PBE0 gives Be on Ga's site next to Li on Ga's site in β-Ga2O3 (C2/m) a binding energy (positive if they attract) (Be_Ga(0) + Li_Ga(0) → Be_Ga–Li_Ga(0)) of 0.57 eV, a binding energy (positive if they attract) (Be_Ga(-1) + Li_Ga(0) → Be_Ga–Li_Ga(-1)) of 0.52 eV, a binding energy (positive if they attract) (Be_Ga(-1) + Li_Ga(-1) → Be_Ga–Li_Ga(-2)) of -0.01 eV and a binding energy (positive if they attract) (Be_Ga(-1) + Li_Ga(-2) → Be_Ga–Li_Ga(-3)) of -0.70 eV.

PBE0 predicts that Ti on Zr's site next to interstitial F in monoclinic ZrO2 (P21/c) (remark: the host may rearrange around Ti_Zr–F_i(0); Ti_Zr–F_i can rearrange into a lower defect; the host may rearrange around F_i(0); F_i can rearrange into a lower defect) has a binding energy (positive if they attract) (Ti_Zr(0) + F_i(0) → Ti_Zr–F_i(0)) of 0.22 eV.

r²SCAN predicts that a substitutional Sc impurity at the Hf site neighboring a substitutional Y impurity at the Hf site in ferroelectric orthorhombic HfO2 (remark: the host may rearrange around Sc_Hf–Y_Hf(0)) has a binding energy (positive if they attract) (Sc_Hf(0) + Y_Hf(0) → Sc_Hf–Y_Hf(0)) of 0.20 eV.

r²SCAN predicts that a substitutional Mg impurity at the Al site neighboring a substitutional Mg impurity at the Al site in aluminum nitride (AlN) has a binding energy (positive if they attract) (Mg_Al(0) + Mg_Al(0) → Mg_Al–Mg_Al(0)) of 0.14 eV, a binding energy (positive if they attract) (Mg_Al(-1) + Mg_Al(0) → Mg_Al–Mg_Al(-1)) of 0.23 eV and a binding energy (positive if they attract) (Mg_Al(-1) + Mg_Al(-1) → Mg_Al–Mg_Al(-2)) of -0.62 eV.

HSE predicts that a substitutional In impurity at the Ga site neighboring a substitutional P impurity at the N site in gallium nitride (GaN) has a binding energy (positive if they attract) (In_Ga(0) + P_N(+1) + h⁺ → In_Ga–P_N(+2)) of -0.07 eV, a binding energy (positive if they attract) (In_Ga(0) + P_N(+1) → In_Ga–P_N(+1)) of -0.14 eV and a binding energy (positive if they attract) (In_Ga(0) + P_N(0) → In_Ga–P_N(0)) of -0.23 eV.

HSE predicts that a substitutional S impurity at the P site neighboring a H interstitial in indium phosphide (InP) has a binding energy (positive if they attract) (S_P(+1) + H_i(+1) → S_P–H_i(+2)) of -0.41 eV and a binding energy (positive if they attract) (S_P(+1) + H_i(-1) → S_P–H_i(0)) of 0.58 eV.

HSE predicts that a substitutional As impurity at the Si site neighboring a substitutional P impurity at the Ge site in zinc-blende GeSi (chemically ordered alloy) (remark: As_Si–P_Ge(+2) can rearrange into a lower defect; As_Si–P_Ge can rearrange into a lower defect) has a binding energy (positive if they attract) (Fermi level at the valence band's top) of -0.72 eV.

PBE0 predicts that a substitutional F impurity at the O site neighboring a substitutional Zr impurity at the In site in bixbyite In2O3 (Ia-3, no. 206) has a binding energy (positive if they attract) (F_O(+1) + Zr_In(+1) → F_O–Zr_In(+2)) of -0.47 eV.

HSE predicts that a vacancy of P next to interstitial H in zinc-blende GaP (F-43m) (remark: v_P–H_i(-2) can rearrange into a lower defect; v_P–H_i can rearrange into a lower defect; v_P can rearrange into a lower defect) has a binding energy (positive if they attract) (v_P(-1) + H_i(-1) → v_P–H_i(-2)) of 1.29 eV.

r²SCAN predicts that a Hf-site vacancy neighboring a H interstitial in hafnium zirconium oxide (HfZrO4) (Pc, no. 7) (chemically ordered alloy) (remark: the host may rearrange around v_Hf–H_i(0); the host may rearrange around v_Hf(-1); v_Hf can rearrange into a lower defect) has a binding energy (positive if they attract) (v_Hf(-1) + H_i(+1) → v_Hf–H_i(0)) of 1.43 eV.

HSE gives a N-site vacancy neighboring a H interstitial in sinoite (N2OSi2) (remark: v_N–H_i can rearrange into a lower defect; v_N can rearrange into a lower defect) a binding energy (positive if they attract) (Fermi level at the conduction band's bottom) of -0.05 eV.

r²SCAN predicts that a substitutional Te impurity at the As site neighboring a substitutional Zn impurity at the Ga site in gallium arsenide (GaAs) has a binding energy (positive if they attract) (Te_As(+1) + Zn_Ga(-1) → Te_As–Zn_Ga(0)) of 0.46 eV.

r²SCAN predicts that a substitutional C impurity at the O site neighboring a Cu interstitial in alpha-quartz O2Si (P3221, no. 154) (remark: the host may rearrange around C_O–Cu_i(-3); C_O–Cu_i(-3) may not be converged; the host may rearrange around Cu_i(-1)) has a binding energy (positive if they attract) (C_O(-2) + Cu_i(-1) → C_O–Cu_i(-3)) of 0.28 eV.

HSE gives P on Te's site next to a vacancy of Te in ZnTe (F-43m) (remark: P_Te–v_Te can rearrange into a lower defect; v_Te can rearrange into a lower defect) a binding energy (positive if they attract) (Fermi level at the valence band's top) of 0.69 eV, a binding energy (positive if they attract) (Fermi level at mid-gap) of 0.59 eV and a binding energy (positive if they attract) (between neutral defects) of 1.02 eV.

HSE gives a substitutional F impurity at the O site neighboring a H interstitial in wurtzite BeO (P63mc, no. 186) (remark: some electrons of F_O–H_i(-4) may be the host's own; F_O–H_i(-4) may not be converged; some electrons of F_O(-3) may be the host's own) a binding energy (positive if they attract) (Fermi level at the conduction band's bottom) of -0.14 eV.

HSE predicts that a substitutional F impurity at the O site neighboring a substitutional F impurity at the O site in rutile GeO2 (P42/mnm, no. 136) has a binding energy (positive if they attract) (Fermi level at the valence band's top) of -0.25 eV, a binding energy (positive if they attract) (Fermi level at mid-gap) of -0.25 eV, a binding energy (positive if they attract) (Fermi level at the conduction band's bottom) of -0.25 eV and a binding energy (positive if they attract) (between neutral defects) of -0.25 eV.

HSE gives a substitutional C impurity at the Si site neighboring a substitutional O impurity at the N site in β-N4Si3 (remark: some electrons of C_Si–O_N(-3) may be the host's own; the host may rearrange around O_N(-1)) a binding energy (positive if they attract) (C_Si(-2) + O_N(-1) → C_Si–O_N(-3)) of 1.42 eV.

HSE predicts that a Ge substitutional neighboring a Cr interstitial in Si has a binding energy (positive if they attract) (Ge_Si(0) + Cr_i(+1) → Ge_Si–Cr_i(+1)) of -0.01 eV.

HSE gives a substitutional W impurity at the In site neighboring an In-site vacancy in indium gallium zinc oxide (InGaZnO4) (P2/m, no. 10) (chemically ordered alloy) a binding energy (positive if they attract) (Fermi level at the conduction band's bottom) of 2.46 eV.

HSE gives a substitutional C impurity at the S site neighboring a substitutional Re impurity at the Mo site in 2H-MoS2 (P63/mmc, no. 194) (remark: the donor level of Re_Mo is probably too deep) a binding energy (positive if they attract) (C_S(0) + Re_Mo(+1) → C_S–Re_Mo(+1)) of 0.19 eV, a binding energy (positive if they attract) (C_S(-1) + Re_Mo(+1) → C_S–Re_Mo(0)) of 0.71 eV and a binding energy (positive if they attract) (C_S(-1) + Re_Mo(0) → C_S–Re_Mo(-1)) of 0.80 eV.

HSE gives Al on La's site next to Hf on La's site in hexagonal La2O3 (P-3m1) a binding energy (positive if they attract) (Al_La(0) + Hf_La(+1) → Al_La–Hf_La(+1)) of 0.34 eV.

HSE predicts that a substitutional C impurity at the Al site neighboring an Al-site vacancy in α-Al2O3 (R-3c, no. 167) (remark: C_Al–v_Al(-5) may not be converged; the host may rearrange around C_Al(-2); v_Al can rearrange into a lower defect) has a binding energy (positive if they attract) (C_Al(-2) + v_Al(-3) → C_Al–v_Al(-5)) of -1.26 eV.

PBE0 predicts that N on O's site next to interstitial H in rutile SnO2 (P42/mnm) has a binding energy (positive if they attract) (N_O(+1) + H_i(+1) → N_O–H_i(+2)) of 0.26 eV, a binding energy (positive if they attract) (N_O(0) + H_i(+1) → N_O–H_i(+1)) of 0.07 eV and a binding energy (positive if they attract) (N_O(-1) + H_i(+1) → N_O–H_i(0)) of 1.94 eV.

HSE gives a substitutional F impurity at the O site neighboring a substitutional Li impurity at the Zn site in zinc oxide (ZnO) (remark: a level of Li_Zn(0) may be missing; Li_Zn probably holds its hole too weakly here) a binding energy (positive if they attract) (Fermi level at the valence band's top) of 0.77 eV and a binding energy (positive if they attract) (between neutral defects) of 3.30 eV.

r²SCAN gives a substitutional S impurity at the As site neighboring a substitutional Zn impurity at the Ga site in CuAu-type As2GaIn (chemically ordered alloy) a binding energy (positive if they attract) (S_As(+1) + Zn_Ga(-1) → S_As–Zn_Ga(0)) of 0.50 eV.

HSE gives a substitutional Al impurity at the Ti site neighboring a substitutional Mg impurity at the Ti site in rutile O2Ti (remark: sensitive to the host's soft mode; the host may rearrange around Al_Ti–Mg_Ti(+1)) a binding energy (positive if they attract) (Fermi level at the host's own trapped hole's level) of 0.72 eV.

HSE predicts that a substitutional Zr impurity at the Sc site neighboring a H interstitial in cubic O3Sc2 (Ia-3, no. 206) has a binding energy (positive if they attract) (Zr_Sc(+1) + H_i(+1) → Zr_Sc–H_i(+2)) of -0.21 eV, a binding energy (positive if they attract) (Zr_Sc(+1) + H_i(-1) → Zr_Sc–H_i(0)) of 0.47 eV and a binding energy (positive if they attract) (Zr_Sc(-1) + H_i(-1) → Zr_Sc–H_i(-2)) of -0.06 eV.

HSE predicts that a C-on-Si antisite neighboring a substitutional N impurity at the C site in 4H-CSi (P63mc, no. 186) has a binding energy (positive if they attract) (C_Si(0) + N_C(+1) → C_Si–N_C(+1)) of 0.06 eV, a binding energy (positive if they attract) (C_Si(0) + N_C(+1) + e⁻ → C_Si–N_C(0)) of 1.43 eV and a binding energy (positive if they attract) (C_Si(0) + N_C(+1) + 2 e⁻ → C_Si–N_C(-1)) of 1.73 eV.

HSE gives Al on Y's site next to N on O's site in cubic Y2O3 (Ia-3) a binding energy (positive if they attract) (Fermi level at the host's own trapped hole's level) of 0.95 eV, a binding energy (positive if they attract) (Fermi level at mid-gap) of 0.28 eV, a binding energy (positive if they attract) (Fermi level at the conduction band's bottom) of -0.07 eV and a binding energy (positive if they attract) (between neutral defects) of 0.63 eV.

HSE predicts that a cadmium–tellurium divacancy in cadmium telluride (CdTe) has a binding energy (positive if they attract) (Fermi level at the valence band's top) of 0.74 eV, a binding energy (positive if they attract) (Fermi level at mid-gap) of 1.62 eV, a binding energy (positive if they attract) (Fermi level at the conduction band's bottom) of 0.86 eV and a binding energy (positive if they attract) (between neutral defects) of 2.80 eV.